| Compound | Space group | Method | Minimum over directions of the r2SCAN phonon-limited resistivity ρ at 300 K [μΩ cm] |
|---|---|---|---|
| Ho1 Pt1 Sn1 | P-62m, No. 189 | r²SCAN | 18.89 |
| ScHfN2 | P63/mmc | r²SCAN | 19.81 |